Calculated properties

IrTe$_2$I (space group #14)
functional: r2SCAN+rVV10
conventional cell volume (16 atoms): 452.3 Å³
volume per atom: 28.27 Å³